Simulation summary

Al2BaO4 (#40) by DFT (r2SCAN) → total (electronic + ionic) dielectric constant 9.8
NaAgPuI6 (P312) by r2SCAN+rVV10 → hull distance 37 meV per atom, E_coh 2.84 eV per atom, ρ 5.49 g/cm3, DFT+SOC formation energy -0.980 eV per atom
Ca3Cu2O4I2 (I4/mmm) by r2SCAN+rVV10 → Cu-projected spin moment magnitude from a calculation with spin-orbit coupling 0.49 μ_B
TiGaBa3N4 (#52) by DFT (r2SCAN) → volume per atom 18.6 Å³ per atom
AlCr2LaO6 (#146) by TASK (remark: not the ground state) → largest atomic spin magnetic moment 3.036 μ_B
TaZn2N3 (#36) by DFT (r2SCAN) → cohesive energy including spin-orbit coupling 4.82 eV per atom
Al3BeAs3Te (#31) by HSEsol → magnetic moment per atom 0.00 μ_B/atom
InMg2BiO6 (#146) by DFT (r2SCAN) → K_0 147 GPa
MnSbSe2I (#12) by r2SCAN+rVV10 → hull distance 0.0 meV per atom, E_coh 3.22 eV per atom, ρ 5.69 g/cm3, DFT+SOC formation energy -0.585 eV per atom
Ba4NiNbO8 (Cmmm) by DFT (r2SCAN) → largest atomic spin magnetic moment 0.994 μ_B
β-CuRbC2, (110) surface plane, 9.5 Å thick film by hybrid DFT (HSE06) → theoretical E_g (direct) 3.127 eV
KZrS2 (R-3m) by PET-OMAD-S (machine-learned potential) → formation enthalpy -1.60 eV per atom
Sn5Mg4Ca (#123) by DFT (r2SCAN) → volume per atom 24.7 Å³ per atom
CoRuAsO6 (P-31c) by r2SCAN+U → volume per atom 10.4 Å³ per atom
Ba2SeS (#166), substitutional F impurity at the Se site, in the growth limit that most favours this defect by r2SCAN+rVV10 with HSE06 band edges (remark: further charges may be stable) → formation energy in the +1 charge state with the Fermi level at the valence band maximum -2.05 eV, formation energy in the 0 charge state with the Fermi level at the valence band maximum 0.81 eV
TeP2O6ClF (#143) by HLE16 → theoretical energy gap 4.09 eV
La2MgSr (#25), cell parameters taken from CaMgLa2 by DFT (LDA) → DOS near E_F (about ±0.2 eV) 1.092 states/eV per atom, mean Fermi velocity ⟨v_F⟩ 2.772 10⁵ m/s
NiVY2O6 (#148) by DFT (r2SCAN) (remark: doubtful) → magnetic moment per atom 0.10 μ_B/atom
ZnRhSm (#62) by DFT (r2SCAN) → SC gap with 4f magnetism ignored 0.030 meV, superconducting penetration depth λ_L (4f moments omitted) 60 nm, superconducting coherence length without 4f magnetic moments 2400 nm, renormalized Sommerfeld coefficient γ_0(1 + λ_ep) 4.6 mJ/(K² mol of formula units), DOS at E_F summed over both spin channels 0.46 per eV per atom, Drude plasma energy 3.9 eV
TaCs3SeTe3 (#160) by PET-OMat-S (machine-learned potential) → minimum optical phonon frequency ω_min at the Γ point (imaginary modes negative) 24.13 cm-1
a-Si75H16O9 (2.196 g/cc) by r2SCAN+rVV10 (remark: a learned potential made the glass) → Young's modulus (Y) 93.044 GPa, average number of nearest neighbors per atom 3.775, average bond length 2.265 angstrom, energy of formation ΔE_f -0.173 eV per atom, pressure 1.260 GPa
TiGaAlGe (P4/nmm) by DFT (LDA) → magnetic moment per atom 0.00 μ_B/atom
NbV5Cr6 (Immm) by DFT (r2SCAN) → plasma frequency 5.17 eV, √⟨v_F²⟩ 3.74 ×10⁵ m/s, ρλ 7.71 ×10⁻¹⁶ Ω m², smallest intraband plasma frequency 4.62 eV, ω_p,max 5.76 eV, ρ_0λ along the best axis 6.11 ×10⁻¹⁶ Ω m²
Cu4Na2S3 (#12) by HSE06 + spin-orbit coupling → intrinsic σ/τ along the most conductive axis at 600 K 0.0037 ×10¹⁸ per Ω m s, intrinsic σ/τ along the most conductive axis at 900 K 0.088 ×10¹⁸ per Ω m s, electrical conductivity divided by relaxation time (undoped, second-best conducting axis, 600 K) 0.0022 ×10¹⁸ per Ω m s, electrical conductivity divided by relaxation time (undoped, second-best conducting axis, 900 K) 0.050 ×10¹⁸ per Ω m s, intrinsic conductivity per relaxation time σ/τ at 600 K along the least conductive axis 0.00094 ×10¹⁸ per Ω m s, intrinsic conductivity per relaxation time σ/τ at 900 K along the least conductive axis 0.017 ×10¹⁸ per Ω m s
K6O2Se (#162) by DFT-PBEsol (remark: without LO-TO splitting) → maximum zone-center phonon frequency (no LO-TO splitting) 295 cm-1
CuAlTe2 (Pm), at 1.5 GPa by r2SCAN+D3(BJ) → length of lattice vector a 4.048 angstrom, b-axis lattice constant 4.045 angstrom, cell parameter along the c axis 6.043 angstrom, ρ 5.802 g/cm3, ⟨d_NN⟩ 2.626 angstrom, shortest Al–neighbor distance in the first coordination shell 2.628 angstrom; vs experiment: CuAlTe2 (chalcopyrite, I-42d) at ambient pressure: density 5.47 g/cm³ (298 K)
Ga2ZnPdMg (#11) by DFT (r2SCAN) → R at λ = 450 nm 66 %, R at λ = 550 nm 61 %, R at λ = 633 nm 64 %, R at λ = 650 nm 65 %
chalcopyrite ZnGeP2 (I-42d) by hybrid DFT (HSE06) → ρ 4.125 g/cm3, ⟨d_NN⟩ 2.344 angstrom, length of lattice vector a 5.474 angstrom, cell parameter along the c axis 10.74 angstrom, average bond length from Ge to its 4 closest atoms 2.332 angstrom; vs experiment: density 4.17 g/cm³ (chalcopyrite), a = 5.465 Å
AgAuMg2 (#225) by DFT (r2SCAN) → length of lattice vector a 6.560 angstrom, ρ 8.316 g/cm3, ⟨d_NN⟩ 2.841 angstrom, separation of the closest pair of atoms 2.841 angstrom
Cu2InGaSe4 (I-4) by DFT (r2SCAN) → stiffness coefficient c11 87.2 GPa, stiffness coefficient c12 53.6 GPa, stiffness coefficient c13 54.4 GPa, stiffness coefficient c33 88.1 GPa, stiffness coefficient c44 37.8 GPa, stiffness coefficient c66 37.7 GPa
CaOBr (C2/m) by HSE06+D3 → volume per atom 22.0 Å³ per atom
Hf3N4 (#12) by DFT (r2SCAN) → hull distance 0.0 meV per atom, E_coh 7.34 eV per atom, ρ 10.69 g/cm3, DFT+SOC formation energy -1.871 eV per atom; vs experiment: Hf3N4 (cubic (c-Hf3N4), I-43d): density 13.06 g/cm³